Calculated properties

DFT (r2SCAN) predicts that hexagonal Mg3RuRh2Sn3 (P-62m, #189) has an absorption of a small sphere in water (400 to 700 nm) of 21 μm²/μm³ and an absorption of a small sphere in water (700 to 1350 nm) of 5.9 μm²/μm³.